InTe in R3̄m by r²SCAN+rVV10 → vibrational free energy F_vib at T = 50 K 18 meV atom⁻¹, vibrational free energy F_vib at T = 100 K 9 meV atom⁻¹, vibrational free energy F_vib at T = 200 K -22 meV atom⁻¹, vibrational free energy F_vib at T = 298 K -65 meV atom⁻¹, vibrational free energy F_vib at T = 600 K -241 meV atom⁻¹, vibrational free energy F_vib at T = 1000 K -534 meV atom⁻¹
Ba₂PtHfO₆ in Fm3̄m by DFT (r2SCAN) → vibrational free energy F_vib at T = 50 K 57 meV atom⁻¹, vibrational free energy F_vib at T = 100 K 55 meV atom⁻¹, vibrational free energy F_vib at T = 200 K 43 meV atom⁻¹, vibrational free energy F_vib at T = 298 K 23 meV atom⁻¹, vibrational free energy F_vib at T = 600 K -77 meV atom⁻¹, vibrational free energy F_vib at T = 1000 K -265 meV atom⁻¹
Ag2In2Te3S in C2 by r²SCAN+rVV10 → vibrational free energy F_vib at T = 50 K 20 meV atom⁻¹, vibrational free energy F_vib at T = 100 K 12 meV atom⁻¹, vibrational free energy F_vib at T = 200 K -19 meV atom⁻¹, vibrational free energy F_vib at T = 298 K -60 meV atom⁻¹, vibrational free energy F_vib at T = 600 K -232 meV atom⁻¹, vibrational free energy F_vib at T = 1000 K -520 meV atom⁻¹
PN₂H in P2₁2₁2₁ by DFT (r2SCAN) → vibrational free energy F_vib at T = 50 K 167 meV atom⁻¹, vibrational free energy F_vib at T = 100 K 167 meV atom⁻¹, vibrational free energy F_vib at T = 200 K 163 meV atom⁻¹, vibrational free energy F_vib at T = 298 K 156 meV atom⁻¹, vibrational free energy F_vib at T = 600 K 112 meV atom⁻¹, vibrational free energy F_vib at T = 1000 K 9 meV atom⁻¹
Sr₂FeAl₃O₈ in P2₁ by r²SCAN+U → vibrational free energy F_vib at T = 50 K 74 meV atom⁻¹, vibrational free energy F_vib at T = 100 K 73 meV atom⁻¹, vibrational free energy F_vib at T = 200 K 63 meV atom⁻¹, vibrational free energy F_vib at T = 298 K 47 meV atom⁻¹, vibrational free energy F_vib at T = 600 K -37 meV atom⁻¹, vibrational free energy F_vib at T = 1000 K -202 meV atom⁻¹
Ca2PI in R-3m by r²SCAN+rVV10 → vibrational free energy F_vib at T = 50 K 29 meV atom⁻¹, vibrational free energy F_vib at T = 100 K 25 meV atom⁻¹, vibrational free energy F_vib at T = 200 K 4 meV atom⁻¹, vibrational free energy F_vib at T = 298 K -28 meV atom⁻¹, vibrational free energy F_vib at T = 600 K -168 meV atom⁻¹, vibrational free energy F_vib at T = 1000 K -414 meV atom⁻¹
LiCaVF₆ in P312 by r²SCAN+U → vibrational free energy F_vib at T = 50 K 53 meV atom⁻¹, vibrational free energy F_vib at T = 100 K 52 meV atom⁻¹, vibrational free energy F_vib at T = 200 K 41 meV atom⁻¹, vibrational free energy F_vib at T = 298 K 22 meV atom⁻¹, vibrational free energy F_vib at T = 600 K -76 meV atom⁻¹, vibrational free energy F_vib at T = 1000 K -263 meV atom⁻¹
MgNi2Sn in Fm-3m by DFT (r2SCAN) → vibrational free energy F_vib at T = 50 K 31 meV atom⁻¹, vibrational free energy F_vib at T = 100 K 27 meV atom⁻¹, vibrational free energy F_vib at T = 200 K 9 meV atom⁻¹, vibrational free energy F_vib at T = 298 K -21 meV atom⁻¹, vibrational free energy F_vib at T = 600 K -155 meV atom⁻¹, vibrational free energy F_vib at T = 1000 K -391 meV atom⁻¹
Tl₂BeF₄ in Pnma by DFT (r2SCAN) → vibrational free energy F_vib at T = 50 K 45 meV atom⁻¹, vibrational free energy F_vib at T = 100 K 38 meV atom⁻¹, vibrational free energy F_vib at T = 200 K 13 meV atom⁻¹, vibrational free energy F_vib at T = 298 K -22 meV atom⁻¹, vibrational free energy F_vib at T = 600 K -166 meV atom⁻¹, vibrational free energy F_vib at T = 1000 K -414 meV atom⁻¹
K₂ZnSi₂O₆ in C222₁ by DFT (r2SCAN) → vibrational free energy F_vib at T = 50 K 76 meV atom⁻¹, vibrational free energy F_vib at T = 100 K 74 meV atom⁻¹, vibrational free energy F_vib at T = 200 K 63 meV atom⁻¹, vibrational free energy F_vib at T = 298 K 45 meV atom⁻¹, vibrational free energy F_vib at T = 600 K -44 meV atom⁻¹, vibrational free energy F_vib at T = 1000 K -216 meV atom⁻¹
Ba₃Al(BO₃)₃ in R3̄ by DFT (r2SCAN) → vibrational free energy F_vib at T = 50 K 89 meV atom⁻¹, vibrational free energy F_vib at T = 100 K 87 meV atom⁻¹, vibrational free energy F_vib at T = 200 K 78 meV atom⁻¹, vibrational free energy F_vib at T = 298 K 63 meV atom⁻¹, vibrational free energy F_vib at T = 600 K -17 meV atom⁻¹, vibrational free energy F_vib at T = 1000 K -174 meV atom⁻¹
Al₂O₃ in C2/m by DFT (r2SCAN) → vibrational free energy F_vib at T = 50 K 91 meV atom⁻¹, vibrational free energy F_vib at T = 100 K 91 meV atom⁻¹, vibrational free energy F_vib at T = 200 K 86 meV atom⁻¹, vibrational free energy F_vib at T = 298 K 76 meV atom⁻¹, vibrational free energy F_vib at T = 600 K 15 meV atom⁻¹, vibrational free energy F_vib at T = 1000 K -119 meV atom⁻¹
Eu₃As₂S₈ in R3̄c by r²SCAN+rVV10 → vibrational free energy F_vib at T = 50 K 33 meV atom⁻¹, vibrational free energy F_vib at T = 100 K 28 meV atom⁻¹, vibrational free energy F_vib at T = 200 K 7 meV atom⁻¹, vibrational free energy F_vib at T = 298 K -24 meV atom⁻¹, vibrational free energy F_vib at T = 600 K -162 meV atom⁻¹, vibrational free energy F_vib at T = 1000 K -404 meV atom⁻¹
NaBH4 in P42/nmc by DFT (r2SCAN) → vibrational free energy F_vib at T = 50 K 183 meV atom⁻¹, vibrational free energy F_vib at T = 100 K 182 meV atom⁻¹, vibrational free energy F_vib at T = 200 K 175 meV atom⁻¹, vibrational free energy F_vib at T = 298 K 163 meV atom⁻¹, vibrational free energy F_vib at T = 600 K 103 meV atom⁻¹, vibrational free energy F_vib at T = 1000 K -15 meV atom⁻¹
PbFCl-type PrOCl by DFT (r2SCAN) → vibrational free energy F_vib at T = 50 K 44 meV atom⁻¹, vibrational free energy F_vib at T = 100 K 41 meV atom⁻¹, vibrational free energy F_vib at T = 200 K 26 meV atom⁻¹, vibrational free energy F_vib at T = 298 K 1 meV atom⁻¹, vibrational free energy F_vib at T = 600 K -114 meV atom⁻¹, vibrational free energy F_vib at T = 1000 K -325 meV atom⁻¹
NbOBr₂ in C2 by r²SCAN+rVV10 → vibrational free energy F_vib at T = 50 K 40 meV atom⁻¹, vibrational free energy F_vib at T = 100 K 36 meV atom⁻¹, vibrational free energy F_vib at T = 200 K 17 meV atom⁻¹, vibrational free energy F_vib at T = 298 K -11 meV atom⁻¹, vibrational free energy F_vib at T = 600 K -139 meV atom⁻¹, vibrational free energy F_vib at T = 1000 K -366 meV atom⁻¹